BiGa2S4 (space group P4/nnc); DD-RSH-CAM with spin-orbit coupling; computed minimum direct energy gap less the fundamental gap with the dielectric-dependent range-separated hybrid DD-RSH-CAM 0.23 eV